{"compound": "AcNiZn2", "space_group": "Cmcm", "method": "r²SCAN", "energy above hull [meV/atom]": 0.0, "cohesive energy [eV/atom]": 3.12, "states at Fermi level [per eV per atom]": 0.46, "unenhanced Sommerfeld coefficient [mJ/(mol K²)]": 4.28, "density [g/cm³]": 8.66, "formation energy with spin-orbit coupling [eV/atom]": -0.339}
{"compound": "HfTiCu3", "space_group": "P4/nmm", "method": "r²SCAN", "energy above hull [meV/atom]": 34, "cohesive energy [eV/atom]": 4.68, "states at Fermi level [per eV per atom]": 0.29, "unenhanced Sommerfeld coefficient [mJ/(mol K²)]": 3.40, "density [g/cm³]": 9.50, "formation energy with spin-orbit coupling [eV/atom]": -0.133}